First-principles data

Task: estimate the PBE result for Hg₅S₂Se₂Te (#119).
Answer: cell volume 607.7 Å³, number of atoms in the cell 20 and volume per atom 30.39 Å³

Task: estimate the HISS+SOC result for AgAsO₃ (#12).
Answer: unit cell volume (20 atoms) 240.4 Å³

Q: What does r2SCAN give for MnTa₂Se₄ (#12)?
A: The volume of the unit cell is 283.6 Å³ and the number of formula units Z is 2.

Q: What does r2SCAN give for Li₄Ba₂Fe₂Al₂As₅P (#25)?
A: The unit cell volume is 322.2 Å³, the number of formula units Z is 1 and the volume per atom is 20.14 Å³.

Task: estimate the MACE-MPA-0 (machine-learned potential) result for Chevrel-phase NaMo₆Se₈.
Answer: unit cell volume (hexagonal axes) 966.8 Å³, number of atoms in the cell 45 and volume per atom 21.48 Å³

Task: estimate the rigid-ion Morse (force field) result for SiGe₃O₈ (#1).
Answer: volume of the conventional unit cell 235.0 Å³, number of formula units Z 1 and volume per atom 19.59 Å³

Task: estimate the r2SCAN result for C14 Laves phase URe₂.
Answer: unit cell volume 214.6 Å³ and number of atoms in the cell 12

Task: estimate the optPBE-vdW result for AgIn4AlSe8 (P-42m).
Answer: unit cell volume 410.4 Å³, number of atoms in the cell 14 and volume per atom 29.31 Å³

Task: estimate the PET-OMAD-S (machine-learned potential) result for Sc3Al2N5 (I4/mmm).
Answer: unit cell volume 202.6 Å³ and number of formula units Z 2

Task: estimate the HSE06 result for Li₅GaGe₂O₈ (#9).
Answer: unit-cell volume 675.2 Å³ and number of formula units Z 4

Task: estimate the HSE06+D3 result for BaAs₂O₄ (#166).
Answer: cell volume V (hexagonal axes) 356.5 Å³, number of atoms in the cell 21 and volume per atom 16.98 Å³

Task: estimate the PBEsol result for CsAuBr2Cl (Cm).
Answer: conventional cell volume 636.8 Å³ and number of formula units Z 4

Q: What does HSE12s give for Pd₄Au₄Ge (#139)?
A: The conventional cell volume is 294.7 Å³ and the number of formula units Z is 2.

Q: What does PET-MAD-S 1.6 (machine-learned potential) give for Hf₂Nb₂C₃ (#12)?
A: The unit cell volume is 186.8 Å³ and the number of atoms in the cell is 14.

Task: estimate the r2SCAN result for Cu3GeSe4 (I-42m).
Answer: conventional cell volume (Z = 2) 337.1 Å³ and volume per atom 21.07 Å³

Task: estimate the r2SCAN result for Hf₃Mn₂Cu (#123).
Answer: conventional cell volume (Z = 1) 105.4 Å³

Task: estimate the LDA result for MgAg2Al (Fm-3m).
Answer: cell volume 256.2 Å³, number of atoms in the cell 16 and volume per atom 16.01 Å³

Task: estimate the r2SCAN+D4 result for AuAlS₂ (#166).
Answer: unit cell volume (hexagonal axes, Z = 3) 229.6 Å³

Task: estimate the r2SCAN result for Na2BaSiSe4 (I-42m).
Answer: conventional cell volume 450.2 Å³ and number of atoms in the cell 16

Task: estimate the r2SCAN+rVV10 result for CuAuV2O6 (R3) (remark: doubtful: it relaxed to a cell whose proportions differ from the given one's by over 8%).
Answer: cell volume (hexagonal axes, 30 atoms) 324.8 Å³

Q: What does optB88-vdW give for olivine-type lithium nickel phosphate?
A: The unit-cell volume (Z = 4) is 276.9 Å³.

Q: What does r2SCAN give for LiPoO₂Br (#11)?
A: The unit cell volume (Z = 2) is 187.3 Å³.

Q: What does r2SCAN give for tricopper silicide (#225)?
A: The volume of the unit cell (16 atoms) is 187.0 Å³.

Q: What does SevenNet-l3i5 (machine-learned potential) give for Ca₄Al₃GaO₁₀ (#12)?
A: The unit cell volume is 434.0 Å³ and the number of formula units Z is 2.